First-principles data

Fe4ErBaO7 [C2] / r2SCAN+U / electron band mass 12.00 m_e
RbK2Sn2Cl7 [Imm2] / r2SCAN+rVV10 / electron band mass 0.62 m_e
CdCaRb2Br6 [P21/c] / r2SCAN+rVV10 / electron band mass 0.48 m_e
MnCa2O3 [Immm], uniaxial [010] strain of +3.6% / DFT (PBEsol) / electron band mass 1.30 m_e
LiAg2AsSe4 [I-4] / r2SCAN+rVV10 / electron band mass 0.34 m_e
KC2O2N5 [P-1] / DFT (r2SCAN) / electron band mass 23.00 m_e
Al3In2GaP4As2 [Cm] / MVS (remark: doubtful) / electron band mass 0.35 m_e
AlAs3O9 [Cc] / DFT (r2SCAN) / electron band mass 0.54 m_e